compound, space group, functional, result
C5H6AgN3O2, Fdd2, r2SCAN+rVV10, field gradient Vzz (Ag) -18.8 ×10²¹ V/m²; field gradient's asymmetry (Ag) 0.18
titanium nickel phosphide (TiNi5P), P4/mmm, r²SCAN, field gradient Vzz (Ti) 0.27 ×10²¹ V/m²; field gradient's asymmetry (Ti) 0.00; quadrupole coupling size (Ti) 1.61 MHz; highest NQR line (Ti) 0.344 MHz; field gradient Vzz (P) 3.42 ×10²¹ V/m²; field gradient's asymmetry (P) 0.00
Ru2MnAl intermetallic, P4/mmm, r²SCAN, field gradient Vzz (Ru) 2.84 ×10²¹ V/m²; field gradient's asymmetry (Ru) 0.50; quadrupole coupling size (Ru) 31.6 MHz; highest NQR line (Ru) 9.08 MHz; field gradient Vzz (Mn) 0.36 ×10²¹ V/m²; field gradient's asymmetry (Mn) 0.00
Na5Y4Si4O16F, I-4, r²SCAN, field gradient Vzz (Y) -6.08 ×10²¹ V/m²; field gradient's asymmetry (Y) 0.41; field gradient Vzz (Si) 1.22 ×10²¹ V/m²; field gradient's asymmetry (Si) 0.27; field gradient Vzz (F) -4.22 ×10²¹ V/m²; field gradient's asymmetry (F) 0.00